Zr5TaGe4 in P4/m by DFT-r2SCAN -> 4d-projected local density of states at the Fermi level per eV per zirconium atom 0.82, 5d-projected local density of states at the Fermi level per eV per tantalum atom 0.92, 4s-projected local density of states at the Fermi level per eV per germanium atom 0.006, 4p-projected local density of states at the Fermi level per eV per germanium atom 0.091